Computed values

Al1 Cu2 Se4 Sn1 (space group I-42m) / r2SCAN meta-GGA (remark: metallic, and in good metals electrons carry most of the heat) / longitudinal sound speed 3.84 km/s / minimum lattice thermal conductivity 0.46 W/(m K)
Sr2Pt3CuAl4 (space group P-4m2) / r2SCAN meta-GGA (remark: metallic, and in good metals electrons carry most of the heat) / longitudinal sound speed 4.05 km/s / transverse sound speed 1.72 km/s / mean sound speed 1.94 km/s / Debye temperature 215 K / minimum lattice thermal conductivity 0.57 W/(m K)
Ga4 La2 Sn1 Zn3 (space group P-4m2) / r2SCAN meta-GGA (remark: metallic, and in good metals electrons carry most of the heat) / longitudinal sound speed 4.14 km/s / transverse sound speed 2.23 km/s / mean sound speed 2.49 km/s / Debye temperature 271 K / minimum lattice thermal conductivity 0.64 W/(m K)